First-principles data

Calculations on interstitial O in Sn2O(SO4) (space group P-421c) with DD-RSH-CAM yield a transition level above valence band (0/-2) of 3.13 eV and a transition level below conduction band (0/-2) of 2.69 eV.